- Am<sub>3</sub>Bi (P6<sub>3</sub>/mmc): r2SCAN+rVV10 atomic volume 30.2 A^3/atom
- NaLi<sub>3</sub>FeH<sub>6</sub> (R-3m): r²SCAN atomic volume 9.3 A^3/atom